compound & space group & functional & remark & elastic constant C44 [GPa] & elastic constant C55 [GPa] & elastic constant C66 [GPa] & elastic constant C15 [GPa] & elastic constant C25 [GPa] & elastic constant C35 [GPa] \\
\hline
CuAs2F8 & C2/m & r²SCAN+rVV10 & elastically unstable & -1.0 & 19.6 & -2.8 & -0.3 & 7.7 & 0.8 \\